Computed values

La2LuSbO7 [Imma]; DFT (r2SCAN); heat of formation: -3.2 eV atom⁻¹
C16H16N2 [P21/c]; r2SCAN+rVV10; heat of formation: 0.0 eV atom⁻¹